According to PET-OMat-S (machine-learned potential), Be3C2Ge (space group P63/mmc) has a unit cell volume of 108.2 Å³, a number of formula units Z of 2 and a volume per atom of 9.019 Å³.
According to DFT-r2SCAN, Mg₃Cu₂O₅ (space group Immm, no. 71) has a unit cell volume of 199.1 Å³ and a number of formula units Z of 2.